1. PtGeSe [Pca2₁, #29]: r²SCAN average LO phonon energy 26 meV
2. Ca4TiN4 [P-1]: r²SCAN position of the strongest Raman peak 87 1/cm, area percentage of the strongest Raman peak 13, scattering efficiency of the most intense Raman band 150 ×10⁻⁹ per cm per sr, Raman scattering efficiency integrated over the whole spectrum 1200 ×10⁻⁹ per cm per sr, average high-frequency dielectric constant ε_∞ 5.65
3. Cs₃IrCl₇ [P4/mbm, #127], 193Ir Mössbauer spectrum: r²SCAN+rVV10 Ir isomer shift relative to Ir metal -1.06 mm/s
4. LiCrO2 [P-3m1]: r²SCAN+U calculated density 4.24 g/cm3
5. BaPt4Ge12 [Im-3]: SOGGA N(E) within ~0.4 eV of E_F 0.490 states/eV per atom
6. SrCaF₄ [R3̄m, #166], conduction electrons: r²SCAN with spin–orbit coupling thermopower at room temperature for a doping level of 1e+18 cm⁻³ -415 uV/K, thermopower at room temperature for a doping level of 1e+19 cm⁻³ -223 uV/K, thermopower at room temperature for a doping level of 1e+20 cm⁻³ -74 uV/K
7. Pd5Pt2Al [Pbam]: r²SCAN ρλ product along the least favorable axis 12.6 ×10⁻¹⁶ Ω m²
8. Ba3GeO5 [P-43m]: r²SCAN maximum Pockels coefficient r_max 6.40 pm/V, (n³r)_max 40.6 pm/V, largest n³r divided by the dielectric constant along the field 2.55 pm/V, RI 1.851; vs observed: Ba3GeO5 (tetragonal): refractive index = 1.9 (at 589 nm, least principal value)